First-principles data

When InSr₂NaI₂Br₄ in P1, triclinic is calculated with BEEF-vdW, the unit cell volume is 415.8 Å³ and the number of formula units Z is 1.

We ran PET-OMat-S (machine-learned potential) on GaIn₃N₂Sb₂ in C2/m, monoclinic and found that its volume of the unit cell is 336.9 Å³ and its number of formula units Z is 2.

We ran DFT (PBEsol) on Al₁₃P₂ in R3̄m, rhombohedral and found that its conventional cell volume (hexagonal axes, Z = 3) is 1093 Å³.

We ran DFT (PBEsol) on In7AlP8 in Amm2 and found that its volume of the unit cell is 790.1 Å³ and its number of formula units Z is 2.